Calculated properties

r²SCAN+rVV10 shifted to the HSE06 gap predicts that C16H15NO3S in P-1 has a refractive index at 589 nm (at 35° from c) of 1.74, a refractive index at 589 nm (at 11° from a) of 1.88 and a refractive index at 589 nm (at 31° from b) of 1.94. r²SCAN shifted to the HSE06 gap predicts that Zr(C2O4)(OH)2 in C2/c has a refractive index at 589 nm (at 4° from c) of 1.67, a refractive index at 589 nm (along b) of 1.75 and a refractive index at 589 nm (nearly perpendicular to the bc plane) of 1.90. r²SCAN+rVV10 shifted to the HSE06 gap predicts that triclinic SbCl2F5 in P-1 has a refractive index at 589 nm (at 22° from a) of 1.46, a refractive index at 589 nm (at 21° from b) of 1.49 and a refractive index at 589 nm (at 24° from c) of 1.66. r²SCAN shifted to the HSE06 gap gives tetragonal Ba3Lu2O5Te in P4/mmm a refractive index at 589 nm (across c) of 2.21 and a refractive index at 589 nm (along c) of 2.28. r²SCAN shifted to the HSE06 gap predicts that tetragonal LiZn2GaSe4 in I-42m has a refractive index at 589 nm (across c) of 2.54 and a refractive index at 589 nm (along c) of 2.56. r²SCAN shifted to the HSE06 gap predicts that monoclinic ZnC2O4 in P21/c has a refractive index at 589 nm (nearly perpendicular to the ab plane) of 1.63, a refractive index at 589 nm (along b) of 1.65 and a refractive index at 589 nm (at 5° from a) of 1.92. r²SCAN shifted to the HSE06 gap predicts that orthorhombic Rb3AuH4 in Pmmn has a refractive index at 589 nm (along a) of 2.14, a refractive index at 589 nm (along b) of 2.00 and a refractive index at 589 nm (along c) of 2.13. r²SCAN shifted to the HSE06 gap predicts that orthorhombic AgVO3 in Cmcm has a refractive index at 589 nm (along a) of 2.18, a refractive index at 589 nm (along b) of 2.28 and a refractive index at 589 nm (along c) of 2.16. r²SCAN+rVV10 shifted to the HSE06 gap gives Na3Ce2AcTe6 in C2/m a refractive index at 589 nm (perpendicular to the ab plane) of 2.42, a refractive index at 589 nm (along b) of 2.55 and a refractive index at 589 nm (along a) of 2.55. r²SCAN shifted to the HSE06 gap with spin–orbit coupling predicts that monoclinic KNaAuBi in P21/m has a refractive index at 589 nm (along b) of 3.06, a refractive index at 589 nm (at 7° from a) of 3.16 and a refractive index at 589 nm (nearly perpendicular to the ab plane) of 4.32. r²SCAN shifted to the HSE06 gap predicts that monoclinic Sr(NH2)2 in P21/c has a refractive index at 589 nm (at 35° from c) of 1.64, a refractive index at 589 nm (along b) of 1.64 and a refractive index at 589 nm (at 15° from a) of 1.66. r²SCAN shifted to the HSE06 gap gives rhombohedral Na4Tb3PuS8 in R-3m a refractive index at 589 nm (across c) of 2.27 and a refractive index at 589 nm (along c) of 2.10.